CoRu2Sb (Fm-3m), +3% biaxial strain in the (111) plane, other dimensions held by r2SCAN+rVV10 => calculated Eg 0.00 eV
cubic LuNiZn4 (#216) by rMS-RPBEl => DOS within ~0.2 eV of EF 0.600 states/eV per atom
monoclinic Y4CoGa (#15) by r²SCAN => absolute value of the nuclear quadrupole coupling constant of gallium 29.2 MHz, position of the highest-frequency peak in the gallium NQR spectrum 14.7 MHz
rhombohedral ScSbSe3 (#160) by vdW-DF-cx => average volume per atom 24.9 Å3/atom
P-6m2 MoP(10-10) on I4/m XeIF7(001) by r2SCAN+rVV10 (remark: this method failed a lab check: work of separation) => work of separation 0.12 J/m2
zinc-blende ZnS (F-43m), Na on Zn's site next to interstitial H by r²SCAN => (0/2−) transition level above the valence band 2.27 eV
tetragonal ScZrP2 (#123) by HSE06 => average volume per atom 18.3 Å3/atom
monoclinic Ca2GaSi (#11) by r²SCAN => second-order elastic constant C44 44.3 GPa, second-order elastic constant C55 29.9 GPa, second-order elastic constant C66 40.5 GPa, second-order elastic constant C15 -3.0 GPa, second-order elastic constant C25 -0.2 GPa, second-order elastic constant C35 1.1 GPa
tetragonal CsRb2OsO4 (#119), substitutional Rh impurity at the Os site, 1 in 4 by r²SCAN => M_tot per cell 4.995 Bohr magnetons, maximum site-projected spin moment 1.450 Bohr magnetons
monoclinic Fe3NiP4 (#6) by r²SCAN (remark: metallic, and in good metals electrons carry most of the heat) => B/G 1.31, P-wave velocity VP 7.21 km/s, shear wave velocity 4.44 km/s, average acoustic velocity 4.90 km/s, θD 645 K, minimum lattice contribution to the thermal conductivity 1.8 W m-1 K-1
VO2(M) by r2SCAN+U => m* of holes at 32° from the normal to (100) 1.6 m0, effective mass of holes at 32° to the c-axis 4.8 m0, b-axis hole mass mh,b 6.7 m0
orthorhombic Ca2Ge3 (#63) by r²SCAN => ⟨V_Bader⟩(Ca) 15.1 Å3, ⟨V_Bader⟩(Ge) 30.1 Å3
rhombohedral YNiCu2 (#160) by r²SCAN => 400–700 nm absorption cross section per volume of a sphere in water in the small-particle limit 19 μm²/μm³, 700–1350 nm absorption cross section per volume of a sphere in water in the small-particle limit 5.3 μm²/μm³
triclinic CaNbO4 (#2), substitutional Zr impurity at the Nb site by derived from HSE06, and from the study of a defect (r2SCAN, against HSE06's band edges, with one trapped carrier's self-interaction removed) => distance from the dopant's acceptor transition level to the nearer of the VBM and CBM 1.48 eV
monoclinic LiNb10O18 (#14) by r²SCAN => distance between the nearest niobium and oxygen atoms 1.91 angstrom, distance between the nearest lithium and oxygen atoms 2.74 angstrom
Zr/ZnS(001) metal-semiconductor junction by r²SCAN => interface energy -1.46 J/m2
orthorhombic In32PoSe32S15 (#44) by HSEsol => net magnetization 0.00 μB per atom
wurtzite ZnTe (P63mc) by r²SCAN => phononic thermal conductivity κph parallel to the crystallographic a axis at 300 K from the BTE at the r2SCAN level 15.68 W m-1 K-1, κL along b at 300 K (r2SCAN, phonon BTE) 15.68 W m-1 K-1, c-axis phonon thermal conductivity κph at T = 300 K (Boltzmann transport equation, r²SCAN meta-GGA) 16.15 W m-1 K-1, κ-weighted median phonon MFP (r2SCAN, BTE, 300 K) 286.1 nm, isotropic average of the lattice thermal conductivity tensor at 300 K without isotopic disorder (phonon Boltzmann equation, r2SCAN meta-GGA) 16.41 W m-1 K-1, four-phonon scattering rate of heat-carrying phonons normalized to their total rate at 300 K (Boltzmann equation, r2SCAN functional) 19.4 %; vs measured: ZnTe (cubic, F-43m): thermal conductivity 0.18 W/(cm K) (300 K)
Ca2NiC4 (Ibam) by r2SCAN+SOC => SOC-induced valence-band spin splitting 0.00 meV, valence-band spin-splitting coefficient α 0.00 eV Å, spin splitting of the conduction band 0.00 meV, spin-splitting strength α in the conduction band 0.00 eV Å
cubic In3BrCl3 (#221) by r2SCAN+rVV10 => ωp,a 3.33 eV, b-axis plasma frequency 3.33 eV, intraband plasma frequency for c-axis polarisation 3.33 eV, plasma frequency maximized over polarization directions 3.33 eV
orthorhombic MgTa5Ir6 (#71) by r²SCAN => EFG tensor eigenvalue Vzz for Mg -0.68 ×10²¹ V/m², asymmetry parameter η of the Mg EFG tensor 0.09, absolute value of the nuclear quadrupole coupling constant of magnesium 3.26 MHz, position of the highest-frequency peak in the magnesium NQR spectrum 0.976 MHz
rhombohedral Ga7Te10 (#155), holes by HSE06 => Seebeck coefficient at 600 K and a carrier concentration of 1e+18 cm⁻³ 659 uV/K, Seebeck coefficient at 600 K and a carrier concentration of 1e+19 cm⁻³ 460 uV/K, Seebeck coefficient at 600 K and a carrier concentration of 1e+20 cm⁻³ 260 uV/K, Seebeck coefficient at 600 K and a carrier concentration of 1e+21 cm⁻³ 46 uV/K
trigonal Li2BaSrAsP (#156) by r²SCAN => electron effective mass for density of states calculations 1.6 m0, NC (300 K) 5.2e+19 per cm³, CB1–CB2 separation 0.70 eV, effective mass of holes 0.56 m0, m*_DOS,h 0.99 m0, effective DOS Nv (T = 300 K) 2.5e+19 per cm³
orthorhombic Ba3Hg10In (#71) by r²SCAN => ε2 at 3 eV excluding the intraband (Drude) term 9.0, ε2 at 5 eV excluding the intraband (Drude) term 2.6
Hf2Ga/O-terminated diamond(100) metal-semiconductor junction by r2SCAN with HSE06 band edges (remark: this method failed its lab check) => electron barrier height 2.80 eV, hole barrier height 2.49 eV
orthorhombic YAu6Zn6 (#71) by r²SCAN => real part of the dielectric constant at a wavelength of 633 nm -14, ε″(633 nm) 18
cubic ScNbCo4 (#216), neutral Sc vacancy, 24-atom cell by r²SCAN => DOS within ~0.4 eV of EF 1.252 states/eV per atom
ZrSi2 (P6222) by r²SCAN => 400–700 nm absorption cross section per volume of a sphere in water in the small-particle limit 10 μm²/μm³, 700–1350 nm absorption cross section per volume of a sphere in water in the small-particle limit 5.5 μm²/μm³
triclinic Li4CoFeS4 (#1) by r²SCAN => formation energy from the elements -1.04 eV per atom
rhombohedral ThPu2C2 (#166) by r²SCAN => 400–700 nm absorption cross section per volume of a sphere in water in the small-particle limit 18 μm²/μm³, 700–1350 nm absorption cross section per volume of a sphere in water in the small-particle limit 5.3 μm²/μm³
hexagonal CdO (#186) by r²SCAN => vibrational Helmholtz free energy at 50 K 46 meV per atom, vibrational Helmholtz free energy at 100 K 42 meV per atom, vibrational Helmholtz free energy at 200 K 25 meV per atom, vibrational Helmholtz free energy at 298 K -1 meV per atom, vibrational Helmholtz free energy at 600 K -121 meV per atom, vibrational Helmholtz free energy at 1000 K -337 meV per atom
orthorhombic CaLuCuSe3 (#63) by r²SCAN => average volume per atom 22.6 Å3/atom